DFT results

| formula | symmetry | functional | bulk modulus B [GPa] |
|---|---|---|---|
| orthorhombic Hf₂N₂Se | No. 71 | r2SCAN | 135 |
| rhombohedral Y₃Cu₂Al₇ | No. 166 | r2SCAN | 95 |
| Rb2HfO3 | Pnma | r2SCAN | 52 |
| cubic CoPdCu₆ | No. 225 | r2SCAN | 165 |